DFT results

crystal, symmetry, functional, remark, result
C4I5K4Pt2Rb5, No. 12, r2SCAN+rVV10, -, conventional cell volume 1467 Å³; number of atoms in the cell 40
BaOPb2Sb2Sr, No. 44, SevenNet-0 (machine-learned potential), -, conventional cell volume 435.4 Å³; number of atoms in the cell 14; volume per atom 31.10 Å³
PbCl2F, I4/mmm, r2SCAN, -, conventional cell volume (16 atoms) 518.4 Å³
BaF4Ni, No. 36, PBE+D3, -, conventional cell volume (24 atoms) 355.7 Å³; volume per atom 14.82 Å³
rock-salt ClRb, No. 225, BEEF-vdW, -, conventional cell volume 309.4 Å³; number of formula units Z 4; volume per atom 38.68 Å³
PdY, No. 63, r2SCAN, -, conventional cell volume (8 atoms) 178.4 Å³; volume per atom 22.30 Å³
zinc-blende CGe, -, PET-MAD-S 1.6 (machine-learned potential), -, conventional cell volume (Z = 4) 95.35 Å³
Ga2AlInSb4, Pm, SevenNet-l3i5 (machine-learned potential), -, conventional cell volume 252.6 Å³; number of atoms in the cell 8
K2O3V, No. 63, r2SCAN+U, -, conventional cell volume (24 atoms) 369.6 Å³
C6Cs, No. 166, r2SCAN, -, "conventional cell volume (hexagonal axes, 84 atoms) 1462 Å³"
CdSe, No. 160, Stillinger-Weber (force field), -, conventional cell volume (hexagonal axes) 996.6 Å³; number of formula units Z 18
AlZn5, No. 194, r2SCAN+rVV10, -, conventional cell volume 172.8 Å³; number of formula units Z 2
BeGa2SeTe3, No. 1, PET-OMAD-S (machine-learned potential), -, conventional cell volume 184.1 Å³; number of atoms in the cell 7; volume per atom 26.30 Å³
FeSi, No. 225, PBE, not the ground state, conventional cell volume 104.8 Å³; number of formula units Z 4
Cl5K4Na, No. 12, PBE, -, conventional cell volume 603.0 Å³; number of formula units Z 2
TiNi5As, P4/mmm, vdW-DF2, -, conventional cell volume 95.99 Å³; number of atoms in the cell 7